Calculated properties

Crystal & Space group & Case & Method & Remark & Result & experiment \\
\hline
Ag2HgSiSe3Te & Cm, #8 & sulfur-on-selenium substitution (SSe) (site 2 of 2), 1-in-12 replacement & B3LYP & - & theoretical widest DOS gap near the Fermi level E_F 1.125 eV; theoretical ε(lowest unoccupied) − ε(highest occupied) 1.125 eV & - \\
RhIr2Pt6 & Fmmm, #69 & - & DFT (r2SCAN) & - & theoretical band-gap energy 0.0 eV & - \\
Ga2TeS2 & I41md & Te vacancy, in the growth that favours it most & r2SCAN+rVV10 with HSE06 band edges & further charges may be stable & defect formation energy at mid-gap 2.11 eV & - \\
TeS2 (tellurium disulfide) & R-3m, #166 & biaxial ε_∥ = -3%, (0001) plane & DD-PBE0 & - & theoretical E_g (direct) 1.044 eV & - \\
Ag2ZnGeS4 & I-42m & - & DFT (PBEsol) & - & E_f -0.4 eV per atom & Ag2ZnGeS4 (phase not stated): formation enthalpy -449.2 kJ/mol, or -0.582 eV/atom (298.15 K, from equilibrium with GeS, GeS2 and ZnS, extrapolated from about 500 K, EMF of galvanic cells) \\
PtSi (101) [Pnma] on SrAl4O7 (110) [C2/c] & - & - & r2SCAN+rVV10 with HSE06 band edges & this method failed a lab check: a barrier's change between two metals on one substrate & n-type Schottky barrier 2.57 eV; p-type Schottky barrier 3.02 eV & - \\
Ta2GaC (0001) [P63/mmc]/As2Te3 (100) [C2/m] & - & - & r2SCAN+rVV10 & - & closest atomic contact across the interface 2.52 Å; dipole potential step across the interface 0.54 eV & - \\
SnF4 (tin(IV) fluoride) & I4/mmm, #139 & oxygen-on-fluorine substitution (OF), 4c site (0, 0.5, 0) & r2SCAN+rVV10 with HSE06 band edges & further charges may be stable & trap level E_t − E_v (2+/0) 1.30 eV; trap depth E_c − E_t (2+/0) 4.37 eV; trap level E_t − E_v (0/-) 3.41 eV; trap depth E_c − E_t (0/-) 2.26 eV & - \\
La2CuPtO6 & P21/c, #14 & - & r2SCAN+U & - & Curie temperature 24 K; T_ord (mean field) 29 K; Weiss temperature 29 K; magnon energy bandwidth 24 meV; magnon stiffness 111 meV Å²; magnetic exchange stiffness (A_ex) 0.35 pJ/m & - \\
ScRu3Be2Al6 & P6/mmm, #191 & (20-21) surface & DFT (PBEsol) & - & surface energy per unit area 1.8 J m⁻² & - \\
SrCaMgSbAs & Cmc21, #36 & evaluated at temperature T = 300 K & r2SCAN+rVV10 & - & lattice thermal conductivity (κ_l) along [100] 3.8 W/m·K; phonon thermal conductivity along b 2.2 W/m·K; κ_lat (c axis) 2.4 W/m·K & - \\
Rh7Ir2 & P-31m, #162 & - & DFT (r2SCAN) & - & product of resistivity and electron mean free path along the least favourable axis 4.75 ×10⁻¹⁶ Ω m² & - \\
Er2HfS5 & Pnma & Zr on Er's site, in the growth that favours it most & r2SCAN with HSE06 band edges & further charges may be stable & defect formation energy at mid-gap 0.02 eV & - \\
C16H16N6O12 & P-1, #2 & - & r2SCAN+rVV10 & - & E_above_hull 425 meV per atom; E_coh per atom 4.77 eV per atom; density 1.67 g/cm³ & - \\
Ag7Bi3 & C2/m, #12 & - & DFT (PBEsol) & - & compression modulus 85 GPa & - \\
Rb3Ag2AuCl6 & C2/m, #12 & - & RS-DDH & - & theoretical band-gap energy 7.1 eV & - \\
Lu2GeO5 & P21/c, #14 & evaluated at temperature T = 300 K & DFT (r2SCAN) & - & lattice thermal conductivity (κ_l) along [100] 2.9 W/m·K; phonon thermal conductivity along b 3.7 W/m·K; κ_lat (c axis) 3.1 W/m·K & - \\
WFe4Ni & F-43m, #216 & - & r2SCAN + SOC & - & tungsten orbital moment m_orb for S ∥ a -0.038 μ_B; iron orbital moment m_orb for S ∥ a 0.055 μ_B; nickel orbital moment m_orb for S ∥ a 0.019 μ_B & - \\
ZrMn6Ge6 & P6/mmm, #191 & - & DFT (r2SCAN) & - & single-crystal elastic constant C11 293 GPa; single-crystal elastic constant C12 66.7 GPa; single-crystal elastic constant C13 61.9 GPa; single-crystal elastic constant C33 334 GPa; single-crystal elastic constant C44 82.4 GPa & - \\
Al2Te5 & C2/m, #12 & 2D sheet, 2-layer-thick film & r2SCAN+D3(BJ) & - & E_vac − E_VBM 5.0 eV & - \\
CsPbBr3 & Pnma & (001) surface & r2SCAN+rVV10 & - & surface energy per unit area 0.2 J m⁻² & - \\
MgAgSn & P63/mmc, #194 & - & optB86b-vdW & - & E_f -0.1 eV per atom & - \\
CsPO3 & P21/c & - & hybrid DFT (HSE06) & - & theoretical band-gap energy 7.3 eV & - \\
NbPd6Sn & P4/mmm & - & DFT (r2SCAN) & - & product of resistivity and electron mean free path along the least favourable axis 19.7 ×10⁻¹⁶ Ω m² & - \\